DFT results

Q: What does r2SCAN give for monoclinic GeTe2O6 (space group P21/c, #14)?
A: The energy above hull is 0.0 meV/atom, the cohesive energy is 4.15 eV/atom, the density is 5.10 g/cm³ and the formation energy with spin-orbit coupling is -1.312 eV/atom.